{"compound": "Ca2LaO6Sb", "space_group": "Pc", "method": "r²SCAN", "position of the strongest Raman peak [cm-1]": 683, "integrated intensity of the strongest Raman line as a percentage of the total": 28, "Raman scattering efficiency of the most intense mode [×10⁻⁹ per cm per sr]": 91, "sum of the scattering efficiencies of all Raman lines [×10⁻⁹ per cm per sr]": 330, "mean optical dielectric constant": 3.80}
{"compound": "C15 ZrFe2", "space_group": "Fd-3m", "method": "r²SCAN", "position of the strongest Raman peak [cm-1]": 205}